Calculated properties

CdS2O3·2H2O [P2_1/c] by r2SCAN+rVV10 => unit cell volume (Z = 4) 544.3 Å³
BaY2ReIrH12 [R3m] by DFT-r2SCAN => unit cell volume (hexagonal axes) 583.4 Å³, number of atoms in the cell 51
ZnHf(BO3)2 [R-3] by DFT-HSE06 => unit cell volume (hexagonal axes) 297.0 Å³, number of atoms in the cell 30
CsIrSe2 [R-3m] by DFT-r2SCAN => unit cell volume (hexagonal axes, Z = 3) 306.1 Å³, volume per atom 25.51 Å³
LiScTe4 [P2_1/c] by MACE-MPA-0+D3(BJ) (machine-learned potential) => unit cell volume 329.4 Å³, number of formula units Z 2
Sr4ZrO6 [R-3c] by SevenNet-l3i5 (machine-learned potential) => unit cell volume (hexagonal axes, 66 atoms) 1075 Å³
RbAg2H2F [I4/mmm] by optB88-vdW => unit cell volume (12 atoms) 202.2 Å³, volume per atom 16.85 Å³
ScInAl [P-6m2] by DFT-r2SCAN => unit cell volume (Z = 1) 61.02 Å³, volume per atom 20.34 Å³
LuInGa2O6 [P-3m1] by MACE-MPA-0 (machine-learned potential) => unit cell volume (Z = 1) 120.5 Å³, volume per atom 12.05 Å³
Si3S7 [P-1] by r2SCAN+rVV10 => unit cell volume 980.8 Å³, number of atoms in the cell 40
Rb(H2SeO3)(HSeO3) [P2_12_12_1] by BLYP => unit cell volume (48 atoms) 785.3 Å³
AgInSn [P3m1] by DFT-PBEsol => unit cell volume (Z = 1) 67.87 Å³, volume per atom 22.62 Å³
Cs2AgAuTe2 [P-6m2] by BEEF-vdW => unit cell volume (Z = 1) 239.4 Å³, volume per atom 39.91 Å³
Ba3SrW2O6F8 [P1] by DFT-r2SCAN => unit cell volume 305.1 Å³, number of formula units Z 1
Sr3B2S6 [C2/c] by DFT-HSE06 => unit cell volume (44 atoms) 1036 Å³, volume per atom 23.55 Å³
Co2PtGeSi2 [P4/mmm] by DFT-r2SCAN => unit cell volume (6 atoms) 74.22 Å³